Calculated properties

1. NiRhGe2 (Pmn21): r2SCAN distance to the convex hull 0.0 meV atom⁻¹, E_coh 4.88 eV atom⁻¹, Fermi-level density of states 0.30 per eV per atom, bare Sommerfeld coefficient 2.84 mJ/(mol K²), calculated density 8.89 g/cm³
2. Sc3Co6Si2 (Im-3m): r2SCAN distance to the convex hull 20 meV atom⁻¹, E_coh 5.01 eV atom⁻¹, Fermi-level density of states 0.57 per eV per atom, bare Sommerfeld coefficient 14.7 mJ/(mol K²), calculated density 6.01 g/cm³
3. TiVMn (Imma): r2SCAN distance to the convex hull 12 meV atom⁻¹, E_coh 4.33 eV atom⁻¹, Fermi-level density of states 0.41 per eV per atom, bare Sommerfeld coefficient 2.91 mJ/(mol K²), calculated density 5.92 g/cm³
4. L10 NiPt (P4/mmm): PBEsol+DMFT γ 13.594 mJ/(mol K²) [expt.: Pt0.5Ni0.5 (alloy, disordered fcc, Fm-3m): Sommerfeld coefficient 12.81 mJ/(mol K²) (polycrystal, disordered, low-temperature specific heat)]
5. V12Zn3Ge (Pmmm): r2SCAN E_coh 4.13 eV atom⁻¹, Fermi-level density of states 0.91 per eV per atom, bare Sommerfeld coefficient 34.4 mJ/(mol K²), calculated density 6.65 g/cm³
6. scheelite lutetium orthovanadate (LuVO4): r2SCAN lowest ω_opt(Γ) (< 0 if imaginary) 110.8 cm-1, isotropically averaged linear thermal expansion coefficient (TEC) at 300 K 6.161 10⁻⁶/K, macroscopic Grüneisen parameter at 300 K 1.135, constant-pressure heat capacity (Cp) at 300 K 110.94 J/(mol K), S at 298.15 K 111.60 J/(mol K) [expt.: LuVO4 (zircon, I41/amd): linear thermal expansion coefficient 6.34 10⁻⁶/K (298 to 1273 K, average over axes, high-temperature XRD)]
7. HgCd2SeS2 (Cmc21): r²SCAN+rVV10 heat capacity at 50 K and constant volume 62.4 J/(mol K), heat capacity at 100 K and constant volume 100.8 J/(mol K), heat capacity at 200 K and constant volume 132.0 J/(mol K), heat capacity at 298 K and constant volume 141.0 J/(mol K), heat capacity at 600 K and constant volume 147.6 J/(mol K), heat capacity at 1000 K and constant volume 148.8 J/(mol K)
8. tantalum monosulfide (TaS) (P-6m2): PBEsol lowest ω_opt(Γ) (< 0 if imaginary) 347.9 cm-1, isotropically averaged linear thermal expansion coefficient (TEC) at 300 K 8.161 10⁻⁶/K, macroscopic Grüneisen parameter at 300 K 2.105, constant-pressure heat capacity (Cp) at 300 K 45.90 J/(mol K), S at 298.15 K 57.30 J/(mol K)
9. Cu5PuBr12 (C2/m): r²SCAN+rVV10 distance to the convex hull 36 meV atom⁻¹, E_coh 3.06 eV atom⁻¹, Fermi-level density of states 0.45 per eV per atom, bare Sommerfeld coefficient 19.1 mJ/(mol K²), calculated density 5.40 g/cm³, DFT+SOC formation energy -0.715 eV atom⁻¹
10. amorphous Si21.2P6.6B3Al2.3O66.9: r²SCAN+rVV10 (remark: a learned potential made the glass) lattice vibrational entropy at 300 K 1.71 k_B per atom, E_ZPE 107 meV atom⁻¹
11. HgMoIr2 (P4/mmm): PBEsol+DMFT γ 5.376 mJ/(mol K²)
12. YPd3Ga2 (P63/mmc): r2SCAN distance to the convex hull 0.0 meV atom⁻¹, E_coh 4.54 eV atom⁻¹, Fermi-level density of states 0.39 per eV per atom, bare Sommerfeld coefficient 5.52 mJ/(mol K²), calculated density 8.86 g/cm³